- Sr4Nb2TiPbO12 in P4/mmm: PBEsol cell volume V (Z = 1) 276.2 Å³
- Au2PdAl in Cmcm: r2SCAN cell volume V (Z = 4) 259.0 Å³
- SnWO5 in Amm2: PBEsol cell volume V (14 atoms) 195.7 Å³
- Hf2N3Sc in P-3m1: r2SCAN cell volume V 69.06 Å³, number of formula units Z 1
- S in P3221: r2SCAN+D3(BJ) cell volume V (3 atoms) 74.46 Å³
- ClGdO3Se in Pnma: PBEsol cell volume V 449.2 Å³, number of formula units Z 4
- S4Sb2Sr3Te2 in R-3m: r2SCAN+rVV10 cell volume V (hexagonal axes) 945.1 Å³, number of atoms in the cell 33, volume per atom 28.64 Å³
- KNaO4Se in I-4: PBEsol cell volume V 287.1 Å³, number of atoms in the cell 14
- Ag2Ga2SeSTe2 in P1: HSE06 cell volume V 215.4 Å³, number of formula units Z 1, volume per atom 26.93 Å³
- Se3SiTl2 in P-1: r2SCAN+rVV10 cell volume V (12 atoms) 342.5 Å³
- Mn2SeTe2 in P-1: r2SCAN+rVV10 cell volume V 477.2 Å³, number of formula units Z 4
- AsLuOZn in P4/nmm: HSE06 cell volume V 134.5 Å³, number of atoms in the cell 8
- GeInBiSe in P3m1: r2SCAN+D3(BJ) cell volume V 121.6 Å³, number of atoms in the cell 4
- HgMg3S2Se2 in Pmm2: MACE-MPA-0 (machine-learned potential) cell volume V (8 atoms) 209.6 Å³
- CdAl2S4 in P-42c: r2SCAN cell volume V 319.5 Å³, number of formula units Z 2
- MgCdZn2O4 in I-4m2: MACE-MPA-0 (machine-learned potential) cell volume V 176.6 Å³, number of formula units Z 2
- IrKS2 in R3m: SevenNet-l3i5 (machine-learned potential) cell volume V (hexagonal axes) 249.0 Å³, number of atoms in the cell 12
- LiOH·H2O in Pm: r2SCAN+D4 cell volume V 44.58 Å³, number of formula units Z 1
- AlNTi in P4/nmm: r2SCAN cell volume V (Z = 2) 70.74 Å³
- PbGeSiO6 in P2: PBE cell volume V (9 atoms) 164.2 Å³
- β-N4Si3: HSE06 cell volume V (14 atoms) 145.2 Å³
- C4HfNb2Ta in P-6m2: SevenNet-0 (machine-learned potential) cell volume V (Z = 1) 109.7 Å³
- LiMg6AlO8 in P4/mmm: MACE-MPA-0 (machine-learned potential) cell volume V 150.1 Å³, number of atoms in the cell 16
- ScBiSb2Se6 in Cm: HSE06+D3 cell volume V 545.1 Å³, number of atoms in the cell 20
- löllingite (As2Fe): vdW-DF-cx+U cell volume V 89.58 Å³, number of formula units Z 2, volume per atom 14.93 Å³
- AgCoSn2 in P-3m1: PBEsol cell volume V (4 atoms) 76.35 Å³
- SSe3Th2 in Pmn2_1: r2SCAN+rVV10 cell volume V 294.5 Å³, number of atoms in the cell 12
- ZnCdAl2Cl8 in P1: r2SCAN+rVV10 cell volume V 309.1 Å³, number of formula units Z 1
- BiGa5Ge2 in R-3m: r2SCAN cell volume V (hexagonal axes) 6108 Å³, number of formula units Z 30, volume per atom 25.45 Å³
- BHf2Ni2Rh4 in I4/mmm: r2SCAN cell volume V 242.1 Å³, number of formula units Z 2, volume per atom 13.45 Å³
- rock-salt FRb: MACE-MPA-0 (machine-learned potential) cell volume V 187.1 Å³, number of atoms in the cell 8, volume per atom 23.39 Å³
- Eu2SeTe in P4/mmm: PBEsol cell volume V 118.4 Å³, number of formula units Z 1, volume per atom 29.59 Å³